Calculated properties

With r2SCAN with HSE06's shift, we obtain for a-Al₂₃Zr₁₂.₃Ti₁.₉O₆₂.₈ (remark: a learned potential made the glass) a calculated Tauc bandgap E_g of 4.532 eV and a refractive index at 633 nm of 1.923.